Computed values

BGa2Mo (Cmcm, #63); r2SCAN meta-GGA; mass density 6.93 g/cm³; E_coh 4.60 eV per atom; electronic density of states at the Fermi level N(E_F) 0.283 per eV per atom
BCu2GaS4 (I-4, #82); r2SCAN meta-GGA; mass density 4.29 g/cm³; energy above the lowest-energy combination of other phases 9 meV atom⁻¹; E_coh 4.15 eV per atom
Al5GeN5O2 (P63mc, #186); r2SCAN meta-GGA; mass density 3.91 g/cm³; E_coh 5.64 eV per atom
Fe5O8 (P4332, #212); r2SCAN+U; mass density 4.67 g/cm³; energy above the lowest-energy combination of other phases 75 meV atom⁻¹; electronic density of states at the Fermi level N(E_F) 0.31 per eV per atom
MgPt2Si2 (P21/m, #11); r2SCAN meta-GGA; mass density 8.91 g/cm³; energy above the lowest-energy combination of other phases 116 meV atom⁻¹; E_coh 5.14 eV per atom; electronic density of states at the Fermi level N(E_F) 0.30 per eV per atom
NbNi2O6Sc (R3, #146); r2SCAN+U; mass density 5.38 g/cm³; energy above the lowest-energy combination of other phases 42 meV atom⁻¹
S5WZr (Pc, #7); r2SCAN+rVV10; mass density 5.12 g/cm³; energy above the lowest-energy combination of other phases 55 meV atom⁻¹; E_coh 5.41 eV per atom
Ni3Sn-type InTi3; r2SCAN meta-GGA; mass density 5.97 g/cm³; energy above the lowest-energy combination of other phases 20 meV atom⁻¹; E_coh 4.29 eV per atom; electronic density of states at the Fermi level N(E_F) 0.68 per eV per atom
AuCoSn2 (P-3m1, #164); r2SCAN meta-GGA; mass density 10.62 g/cm³; average nearest-neighbour interatomic distance 2.615 Å; lattice parameter a 4.094 Å; unit-cell edge length c 5.316 Å; mean Co-site bond distance (CN = 8) 2.615 Å
CaCuMnSe4Zn (P3m1, #156); r2SCAN meta-GGA; mass density 4.79 g/cm³; energy above the lowest-energy combination of other phases 34 meV atom⁻¹; E_coh 3.65 eV per atom; electronic density of states at the Fermi level N(E_F) 0.14 per eV per atom
Al2Ga3N2P3 (Cm, #8); r2SCAN meta-GGA; mass density 3.972 g/cm³; average nearest-neighbour interatomic distance 2.076 Å; lattice parameter a 18.62 Å; cell parameter along the b axis 3.565 Å; unit-cell edge length c 5.018 Å; β angle of the conventional unit cell 105.5 °
Gd3O6Sc (Cmc21, #36); r2SCAN meta-GGA; mass density 7.23 g/cm³; energy above the lowest-energy combination of other phases 58 meV atom⁻¹; E_coh 7.02 eV per atom